Task: estimate the r2SCAN+U result for MgVO3 (No. 63) (at 300 K).
Answer: cubic-to-harmonic force ratio in percent at classical thermal displacements 15, four-phonon percentage of the total scattering rate of heat-carrying phonons 24 and percentage contribution of tunneling to thermal conductivity 3

Task: estimate the r²SCAN result for YOS (Cmce) (at 300 K).
Answer: cubic-to-harmonic force ratio in percent at classical thermal displacements 15, four-phonon percentage of the total scattering rate of heat-carrying phonons 5 and percentage contribution of tunneling to thermal conductivity 6

Task: estimate the r2SCAN+U result for NiIn2GeO6 (No. 146) (at 300 K).
Answer: cubic-to-harmonic force ratio in percent at classical thermal displacements 14, four-phonon percentage of the total scattering rate of heat-carrying phonons 3 and percentage contribution of tunneling to thermal conductivity 3

Q: What does r²SCAN give for KNaSmNbO5 (No. 129) (at 300 K)?
A: The cubic-to-harmonic force ratio in percent at classical thermal displacements is 16, the four-phonon percentage of the total scattering rate of heat-carrying phonons is 12 and the percentage contribution of tunneling to thermal conductivity is 14.

Q: What does r²SCAN give for calcium carbodiimide (No. 166) (at 600 K)?
A: The cubic-to-harmonic force ratio in percent at classical thermal displacements is 23, the four-phonon percentage of the total scattering rate of heat-carrying phonons is 53 and the percentage contribution of tunneling to thermal conductivity is 6.

Task: estimate the r²SCAN result for UTiNb2O10 (No. 70) (at 300 K).
Answer: cubic-to-harmonic force ratio in percent at classical thermal displacements 15, four-phonon percentage of the total scattering rate of heat-carrying phonons 11 and percentage contribution of tunneling to thermal conductivity 33

Task: estimate the r²SCAN result for GaAlAsP (No. 160) (at 300 K).
Answer: cubic-to-harmonic force ratio in percent at classical thermal displacements 15, four-phonon percentage of the total scattering rate of heat-carrying phonons 8 and percentage contribution of tunneling to thermal conductivity 0.00

Task: estimate the r²SCAN result for CaAu2(SO4)4 (No. 12) (at 300 K).
Answer: cubic-to-harmonic force ratio in percent at classical thermal displacements 12, four-phonon percentage of the total scattering rate of heat-carrying phonons 14 and percentage contribution of tunneling to thermal conductivity 10

Task: estimate the r²SCAN result for Gd3SbO3 (No. 12) (at 300 K).
Answer: cubic-to-harmonic force ratio in percent at classical thermal displacements 17, four-phonon percentage of the total scattering rate of heat-carrying phonons 12 and percentage contribution of tunneling to thermal conductivity 9

Task: estimate the r2SCAN+rVV10 result for SbAsP2 (No. 8) (at 300 K).
Answer: cubic-to-harmonic force ratio in percent at classical thermal displacements 16, four-phonon percentage of the total scattering rate of heat-carrying phonons 9 and percentage contribution of tunneling to thermal conductivity 0.00

Task: estimate the r²SCAN result for CuRhAsO6 (P-31c) (at 600 K).
Answer: cubic-to-harmonic force ratio in percent at classical thermal displacements 19, four-phonon percentage of the total scattering rate of heat-carrying phonons 14 and percentage contribution of tunneling to thermal conductivity 16

Task: estimate the r2SCAN+rVV10 result for SnGe2As3 (No. 12) (at 600 K).
Answer: cubic-to-harmonic force ratio in percent at classical thermal displacements 22, four-phonon percentage of the total scattering rate of heat-carrying phonons 13 and percentage contribution of tunneling to thermal conductivity 1

Task: estimate the r2SCAN+U result for MnGe2O6 (No. 136) (at 300 K).
Answer: cubic-to-harmonic force ratio in percent at classical thermal displacements 12, four-phonon percentage of the total scattering rate of heat-carrying phonons 3 and percentage contribution of tunneling to thermal conductivity 1

Q: What does r²SCAN give for ZnInGaS4 (No. 82) (at 600 K)?
A: The cubic-to-harmonic force ratio in percent at classical thermal displacements is 26, the four-phonon percentage of the total scattering rate of heat-carrying phonons is 18 and the percentage contribution of tunneling to thermal conductivity is 2.

Q: What does r2SCAN+rVV10 give for defect chalcopyrite cadmium gallium telluride (at 600 K)?
A: The cubic-to-harmonic force ratio in percent at classical thermal displacements is 27, the four-phonon percentage of the total scattering rate of heat-carrying phonons is 18 and the percentage contribution of tunneling to thermal conductivity is 4.

Task: estimate the r²SCAN result for BiZnO3 (R3) (at 300 K).
Answer: cubic-to-harmonic force ratio in percent at classical thermal displacements 17, four-phonon percentage of the total scattering rate of heat-carrying phonons 12 and percentage contribution of tunneling to thermal conductivity 28

Q: What does r²SCAN give for BaGa2O4 (Cc) (at 600 K)?
A: The cubic-to-harmonic force ratio in percent at classical thermal displacements is 24, the four-phonon percentage of the total scattering rate of heat-carrying phonons is 20 and the percentage contribution of tunneling to thermal conductivity is 23.

Task: estimate the r2SCAN+rVV10 result for Mg4TeSe2S (No. 115) (at 600 K).
Answer: cubic-to-harmonic force ratio in percent at classical thermal displacements 30, four-phonon percentage of the total scattering rate of heat-carrying phonons 22 and percentage contribution of tunneling to thermal conductivity 3

Task: estimate the r2SCAN+rVV10 result for Cs3TaSe4 (Pnma) (at 300 K).
Answer: cubic-to-harmonic force ratio in percent at classical thermal displacements 22, four-phonon percentage of the total scattering rate of heat-carrying phonons 25 and percentage contribution of tunneling to thermal conductivity 57

Task: estimate the r²SCAN result for La2SiO4Te (Pbcm) (at 300 K).
Answer: cubic-to-harmonic force ratio in percent at classical thermal displacements 15, four-phonon percentage of the total scattering rate of heat-carrying phonons 8 and percentage contribution of tunneling to thermal conductivity 10

Q: What does r2SCAN+U give for Sr3AcMn2O8 (Amm2) (at 300 K)?
A: The cubic-to-harmonic force ratio in percent at classical thermal displacements is 14, the four-phonon percentage of the total scattering rate of heat-carrying phonons is 6 and the percentage contribution of tunneling to thermal conductivity is 10.

Q: What does r²SCAN give for La3MnAlS7 (No. 173) (at 600 K)?
A: The cubic-to-harmonic force ratio in percent at classical thermal displacements is 25, the four-phonon percentage of the total scattering rate of heat-carrying phonons is 11 and the percentage contribution of tunneling to thermal conductivity is 30.

Q: What does r²SCAN give for K2Al(SO4)F3 (Pbcn) (at 300 K)?
A: The cubic-to-harmonic force ratio in percent at classical thermal displacements is 15.

Q: What does r2SCAN+U give for MnSn(PO4)2 (No. 11) (at 600 K)?
A: The cubic-to-harmonic force ratio in percent at classical thermal displacements is 18, the four-phonon percentage of the total scattering rate of heat-carrying phonons is 17 and the percentage contribution of tunneling to thermal conductivity is 15.

Q: What does r2SCAN+rVV10 give for KTlHgSnTe4 (I222) (at 300 K)?
A: The cubic-to-harmonic force ratio in percent at classical thermal displacements is 24, the four-phonon percentage of the total scattering rate of heat-carrying phonons is 23 and the percentage contribution of tunneling to thermal conductivity is 19.

Q: What does r2SCAN+rVV10 give for Ca3Sn2S7 (P63) (at 600 K)?
A: The cubic-to-harmonic force ratio in percent at classical thermal displacements is 27, the four-phonon percentage of the total scattering rate of heat-carrying phonons is 12 and the percentage contribution of tunneling to thermal conductivity is 24.

Q: What does r²SCAN give for AgRu(PO4)2 (No. 12) (at 300 K)?
A: The cubic-to-harmonic force ratio in percent at classical thermal displacements is 14, the four-phonon percentage of the total scattering rate of heat-carrying phonons is 26 and the percentage contribution of tunneling to thermal conductivity is 11.

Q: What does r²SCAN give for BYF (No. 12) (at 300 K)?
A: The cubic-to-harmonic force ratio in percent at classical thermal displacements is 17, the four-phonon percentage of the total scattering rate of heat-carrying phonons is 10 and the percentage contribution of tunneling to thermal conductivity is 16.

Q: What does r²SCAN give for NdCrS3 (No. 62) (at 600 K)?
A: The cubic-to-harmonic force ratio in percent at classical thermal displacements is 22, the four-phonon percentage of the total scattering rate of heat-carrying phonons is 9 and the percentage contribution of tunneling to thermal conductivity is 10.

Task: estimate the r²SCAN result for SrBeF4 (P21/c) (at 300 K).
Answer: cubic-to-harmonic force ratio in percent at classical thermal displacements 17, four-phonon percentage of the total scattering rate of heat-carrying phonons 18 and percentage contribution of tunneling to thermal conductivity 39

Q: What does r2SCAN+rVV10 give for vanadium trifluoride oxide (No. 7) (at 300 K)?
A: The cubic-to-harmonic force ratio in percent at classical thermal displacements is 15, the four-phonon percentage of the total scattering rate of heat-carrying phonons is 25 and the percentage contribution of tunneling to thermal conductivity is 19.

Q: What does r2SCAN+rVV10 give for Sr2Ca3As4 (No. 14) (at 300 K)?
A: The cubic-to-harmonic force ratio in percent at classical thermal displacements is 18, the four-phonon percentage of the total scattering rate of heat-carrying phonons is 11 and the percentage contribution of tunneling to thermal conductivity is 12.